We ran r2SCAN+D3(BJ)-ATM on Ba2La2O2Se2S (C2/m) (remark: doubtful: it includes the strain energy of another functional's geometry) and found that its heat of formation is -2.86 eV atom⁻¹.
When Sr7Bi3O2 (I4/mmm) is calculated with r2SCAN+rVV10, the total DOS at the Fermi energy calculated with SOC is 0.32 per eV per atom.
When ordered Na0.5Li0.5InSe2 (No. 82) is calculated with DD-r2SCANH, the computed electronic band gap is 3.12 eV.
When RaAlSi5O2N7 (No. 1) is calculated with r2SCAN meta-GGA, the electron m* at 22° relative to [11−1] is 0.39 m_e, the electron m* at 18° relative to [101] is 0.41 m_e and the electron m* at 30° relative to [1−1−1] is 0.45 m_e.
When SrRhAs (strontium rhodium arsenide) (No. 194) is calculated with HSE12s, the density of states N(E) averaged over approximately E_F ± 0.2 eV is 0.806 states/eV per atom.
We ran r2SCAN meta-GGA on Ca6RhAg2 intermetallic (No. 189) and found that its CIELAB lightness is 82, its redness (a*) is -1, its b* (CIELAB color) is 6 and its CIELAB chroma C* is 6.
We ran DFT-LDA on HfS2 (hafnium sulfide) (No. 186) and found that its lowest optical-branch frequency at the BZ center (negative for an imaginary mode) is 18.01 cm-1.
We ran PET-MAD-S 1.6 (machine-learned potential) on Ni2B (nickel boride) (No. 140) ((001)-plane biaxial strain: -1%) and found that its strain energy E_s is 2.220 meV/atom and its mean in-plane stress σ_∥ (positive = tensile) is -4.205 GPa.